Computed values

| Crystal | Symmetry | System | Theory | Remark | Result |
|---|---|---|---|---|---|
| Ag2AsPSe4 | P1, #1 | electron transport | r2SCAN + spin-orbit coupling | - | Seebeck coefficient at 600 K and a carrier concentration of 1e+18 cm⁻³ -653 μV K⁻¹; Seebeck coefficient at 600 K and a carrier concentration of 1e+19 cm⁻³ -456 μV K⁻¹; Seebeck coefficient at 600 K and a carrier concentration of 1e+20 cm⁻³ -272 μV K⁻¹; Seebeck coefficient at 600 K and a carrier concentration of 1e+21 cm⁻³ -116 μV K⁻¹ |
| AgIn5Te8 | P-42m | electrons | HSE06 + spin-orbit coupling | - | Seebeck coefficient at 600 K and a carrier concentration of 1e+18 cm⁻³ -384 μV K⁻¹; Seebeck coefficient at 600 K and a carrier concentration of 1e+19 cm⁻³ -219 μV K⁻¹; Seebeck coefficient at 600 K and a carrier concentration of 1e+20 cm⁻³ -116 μV K⁻¹ |
| orthorhombic GeS2 | - | electron transport | HSE06 + spin-orbit coupling | - | Seebeck coefficient at 600 K and a carrier concentration of 1e+18 cm⁻³ -697 μV K⁻¹; Seebeck coefficient at 600 K and a carrier concentration of 1e+19 cm⁻³ -499 μV K⁻¹; Seebeck coefficient at 600 K and a carrier concentration of 1e+20 cm⁻³ -302 μV K⁻¹; Seebeck coefficient at 600 K and a carrier concentration of 1e+21 cm⁻³ -123 μV K⁻¹ |
| ZrSe2 | P63mc, #186 | electron transport | HSE06 + spin-orbit coupling | - | Seebeck coefficient at 600 K and a carrier concentration of 1e+18 cm⁻³ -722 μV K⁻¹; Seebeck coefficient at 600 K and a carrier concentration of 1e+19 cm⁻³ -524 μV K⁻¹; Seebeck coefficient at 600 K and a carrier concentration of 1e+20 cm⁻³ -326 μV K⁻¹; Seebeck coefficient at 600 K and a carrier concentration of 1e+21 cm⁻³ -133 μV K⁻¹ |
| Li6MoN4 | P42/nmc, #137 | p-type transport | r2SCAN + spin-orbit coupling | - | Seebeck coefficient at 600 K and a carrier concentration of 1e+18 cm⁻³ 735 μV K⁻¹; Seebeck coefficient at 600 K and a carrier concentration of 1e+19 cm⁻³ 537 μV K⁻¹; Seebeck coefficient at 600 K and a carrier concentration of 1e+20 cm⁻³ 343 μV K⁻¹; Seebeck coefficient at 600 K and a carrier concentration of 1e+21 cm⁻³ 170 μV K⁻¹ |
| AgGeF5 | C2/c, #15 | electron transport | r2SCAN + spin-orbit coupling | - | Seebeck coefficient at 600 K and a carrier concentration of 1e+18 cm⁻³ -507 μV K⁻¹; Seebeck coefficient at 600 K and a carrier concentration of 1e+19 cm⁻³ -311 μV K⁻¹; Seebeck coefficient at 600 K and a carrier concentration of 1e+20 cm⁻³ -134 μV K⁻¹ |
| ZrTiSe4 | P2/m, #10 | p-type transport | r2SCAN + spin-orbit coupling | The undoped crystal's own electrons and holes change the coefficient by 10 μV/K or more up to 10¹⁹ per cm³ at 300 K, up to 10²⁰ at 600 K and up to 10²⁰ at 900 K, and the second set's often at heavier doping and lower temperature too. Those values hang on the overlap, and on giving electrons and holes the same relaxation time. r2SCAN can close a real gap. HSE06 gives these bands a gap of 0.23 eV | Seebeck coefficient at 600 K and a carrier concentration of 1e+18 cm⁻³ 23 μV K⁻¹; Seebeck coefficient at 600 K and a carrier concentration of 1e+19 cm⁻³ 29 μV K⁻¹; Seebeck coefficient at 600 K and a carrier concentration of 1e+20 cm⁻³ 79 μV K⁻¹; Seebeck coefficient at 600 K and a carrier concentration of 1e+21 cm⁻³ 56 μV K⁻¹ |
| MgPtF6 | R-3, #148 | p-type transport | HSE06 + spin-orbit coupling | The holes are so heavy that they may hop rather than move in bands, which the calculation assumes | Seebeck coefficient at 600 K and a carrier concentration of 1e+18 cm⁻³ 858 μV K⁻¹; Seebeck coefficient at 600 K and a carrier concentration of 1e+19 cm⁻³ 660 μV K⁻¹; Seebeck coefficient at 600 K and a carrier concentration of 1e+20 cm⁻³ 461 μV K⁻¹; Seebeck coefficient at 600 K and a carrier concentration of 1e+21 cm⁻³ 260 μV K⁻¹ |
| BaSrO2 | P4/mmm, #123 | p-type transport | HSE06 + spin-orbit coupling | - | Seebeck coefficient at 600 K and a carrier concentration of 1e+18 cm⁻³ 684 μV K⁻¹; Seebeck coefficient at 600 K and a carrier concentration of 1e+19 cm⁻³ 486 μV K⁻¹; Seebeck coefficient at 600 K and a carrier concentration of 1e+20 cm⁻³ 294 μV K⁻¹; Seebeck coefficient at 600 K and a carrier concentration of 1e+21 cm⁻³ 137 μV K⁻¹ |
| fibrous red P | P-1 | holes | r2SCAN + spin-orbit coupling | - | Seebeck coefficient at 600 K and a carrier concentration of 1e+18 cm⁻³ 670 μV K⁻¹; Seebeck coefficient at 600 K and a carrier concentration of 1e+19 cm⁻³ 473 μV K⁻¹; Seebeck coefficient at 600 K and a carrier concentration of 1e+20 cm⁻³ 280 μV K⁻¹; Seebeck coefficient at 600 K and a carrier concentration of 1e+21 cm⁻³ 108 μV K⁻¹ |
| Cu3SbSe4 | I-42m | electrons | r2SCAN + spin-orbit coupling | The undoped crystal's own electrons and holes change the coefficient by 10 μV/K or more up to 10²¹ per cm³ at 300 K, up to 10²¹ at 600 K and up to 10²¹ at 900 K, and the second set's often at heavier doping and lower temperature too. Those values, of which some even have their sign reversed, hang on the overlap, and on giving electrons and holes the same relaxation time. r2SCAN can close a real gap. HSE06 gives these bands no gap | Seebeck coefficient at 600 K and a carrier concentration of 1e+18 cm⁻³ 36 μV K⁻¹; Seebeck coefficient at 600 K and a carrier concentration of 1e+19 cm⁻³ 36 μV K⁻¹; Seebeck coefficient at 600 K and a carrier concentration of 1e+20 cm⁻³ 34 μV K⁻¹; Seebeck coefficient at 600 K and a carrier concentration of 1e+21 cm⁻³ 6 μV K⁻¹ |
| InGa2N3 | Cmc21, #36 | electron transport | HSE06 + spin-orbit coupling | - | Seebeck coefficient at 600 K and a carrier concentration of 1e+18 cm⁻³ -355 μV K⁻¹; Seebeck coefficient at 600 K and a carrier concentration of 1e+19 cm⁻³ -171 μV K⁻¹; Seebeck coefficient at 600 K and a carrier concentration of 1e+20 cm⁻³ -53 μV K⁻¹ |
| AgBi2InS5 | Cmc21, #36 | p-type transport | HSE06 + spin-orbit coupling | - | Seebeck coefficient at 600 K and a carrier concentration of 1e+18 cm⁻³ 644 μV K⁻¹; Seebeck coefficient at 600 K and a carrier concentration of 1e+19 cm⁻³ 446 μV K⁻¹; Seebeck coefficient at 600 K and a carrier concentration of 1e+20 cm⁻³ 254 μV K⁻¹; Seebeck coefficient at 600 K and a carrier concentration of 1e+21 cm⁻³ 82 μV K⁻¹ |
| CH4LiO3P | P21/c, #14 | p-type transport | r2SCAN + spin-orbit coupling | The holes are so heavy that they may hop rather than move in bands, which the calculation assumes | Seebeck coefficient at 600 K and a carrier concentration of 1e+18 cm⁻³ 786 μV K⁻¹; Seebeck coefficient at 600 K and a carrier concentration of 1e+19 cm⁻³ 587 μV K⁻¹; Seebeck coefficient at 600 K and a carrier concentration of 1e+20 cm⁻³ 389 μV K⁻¹; Seebeck coefficient at 600 K and a carrier concentration of 1e+21 cm⁻³ 191 μV K⁻¹ |
| Hf2ZrNi4Bi2Sb2 | I-42m, #121 | electron transport | HSE06 + spin-orbit coupling | - | Seebeck coefficient at 600 K and a carrier concentration of 1e+18 cm⁻³ -540 μV K⁻¹; Seebeck coefficient at 600 K and a carrier concentration of 1e+19 cm⁻³ -422 μV K⁻¹; Seebeck coefficient at 600 K and a carrier concentration of 1e+20 cm⁻³ -237 μV K⁻¹; Seebeck coefficient at 600 K and a carrier concentration of 1e+21 cm⁻³ -94 μV K⁻¹ |
| Ca5Ga2Sb6 | Pbam, #55 | electron transport | HSE06 + spin-orbit coupling | - | Seebeck coefficient at 600 K and a carrier concentration of 1e+18 cm⁻³ -109 μV K⁻¹; Seebeck coefficient at 600 K and a carrier concentration of 1e+19 cm⁻³ -282 μV K⁻¹; Seebeck coefficient at 600 K and a carrier concentration of 1e+20 cm⁻³ -151 μV K⁻¹; Seebeck coefficient at 600 K and a carrier concentration of 1e+21 cm⁻³ -20 μV K⁻¹ |